Simulation summary

[r2SCAN+rVV10] LaBi3 in Pm-3m: N_5d(E_F) of La in states/(eV·La atom) = 0.42, N_4f(E_F) of La in states/(eV·La atom) = 0.17, N_6s(E_F) of Bi in states/(eV·Bi atom) = 0.033, N_6p(E_F) of Bi in states/(eV·Bi atom) = 0.47
[DFT (r2SCAN)] Au6Ag in P4/mmm: N_4d(E_F) of Ag in states/(eV·Ag atom) = 0.037, N_5d(E_F) of Au in states/(eV·Au atom) = 0.055
[DFT (r2SCAN)] SnPd14Te in P4/mmm: N_4d(E_F) of Pd in states/(eV·Pd atom) = 0.75, N_5s(E_F) of Sn in states/(eV·Sn atom) = 0.097, N_5p(E_F) of Sn in states/(eV·Sn atom) = 0.23, N_5s(E_F) of Te in states/(eV·Te atom) = 0.10, N_5p(E_F) of Te in states/(eV·Te atom) = 0.40
[DFT (r2SCAN)] Y5Cu4Au in P4/mmm: N_4d(E_F) of Y in states/(eV·Y atom) = 0.68, N_3d(E_F) of Cu in states/(eV·Cu atom) = 0.092, N_5d(E_F) of Au in states/(eV·Au atom) = 0.071
[DFT (r2SCAN)] PtPd3La2Si4 in P-4m2: N_5d(E_F) of La in states/(eV·La atom) = 0.76, N_4f(E_F) of La in states/(eV·La atom) = 0.085, N_4d(E_F) of Pd in states/(eV·Pd atom) = 0.23, N_5d(E_F) of Pt in states/(eV·Pt atom) = 0.50, N_3p(E_F) of Si in states/(eV·Si atom) = 0.42
[DFT (r2SCAN)] Pt3Ga2Sn in P21/m: N_5d(E_F) of Pt in states/(eV·Pt atom) = 0.16, N_4s(E_F) of Ga in states/(eV·Ga atom) = 0.046, N_4p(E_F) of Ga in states/(eV·Ga atom) = 0.23, N_5s(E_F) of Sn in states/(eV·Sn atom) = 0.066, N_5p(E_F) of Sn in states/(eV·Sn atom) = 0.35
[DFT (r2SCAN)] Bi3Au8Sr in P3m1: N_4d(E_F) of Sr in states/(eV·Sr atom) = 0.21, N_5d(E_F) of Au in states/(eV·Au atom) = 0.045, N_6s(E_F) of Bi in states/(eV·Bi atom) = 0.015, N_6p(E_F) of Bi in states/(eV·Bi atom) = 0.32
[DFT (r2SCAN)] CoTi3 in I-42m: N_3d(E_F) of Ti in states/(eV·Ti atom) = 1.04, N_3d(E_F) of Co in states/(eV·Co atom) = 0.45
[DFT (r2SCAN)] BaNi2Ga in P63/mmc: N_5d(E_F) of Ba in states/(eV·Ba atom) = 0.35, N_3d(E_F) of Ni in states/(eV·Ni atom) = 0.53, N_4s(E_F) of Ga in states/(eV·Ga atom) = 0.027, N_4p(E_F) of Ga in states/(eV·Ga atom) = 0.42
[DFT (r2SCAN)] TaCa6O8 in Fm-3m: N_3d(E_F) of Ca in states/(eV·Ca atom) = 0.28, N_5d(E_F) of Ta in states/(eV·Ta atom) = 2.07, N_2p(E_F) of O in states/(eV·O atom) = 0.083
[DFT (r2SCAN)] Ni9V2Mg in P4/mmm: N_3d(E_F) of V in states/(eV·V atom) = 0.68, N_3d(E_F) of Ni in states/(eV·Ni atom) = 0.13
[DFT (r2SCAN)] Rh4InAs3 in Imm2: N_4d(E_F) of Rh in states/(eV·Rh atom) = 0.28, N_5s(E_F) of In in states/(eV·In atom) = 0.023, N_5p(E_F) of In in states/(eV·In atom) = 0.098, N_4s(E_F) of As in states/(eV·As atom) = 0.029, N_4p(E_F) of As in states/(eV·As atom) = 0.17